When AgScS2 (P-3m1) is calculated with DFT-HSE06 (remark: with a line 74% as strong at 212 cm⁻¹), the wavenumber of the most intense Raman band calculated with HSE06 is 298 cm^-1.